Calculations on KZnCrF6 (P-31c) (at a temperature of 300 K) with r2SCAN+U yield a single-grain lattice thermal conductivity κ_l (a axis, 100 nm grain) of 2.4 W m-1 K-1, an intragranular κ_lat along the b axis (grain size 100 nm) of 2.4 W m-1 K-1 and an intragranular κ_lat along the c axis (grain size 100 nm) of 0.84 W m-1 K-1.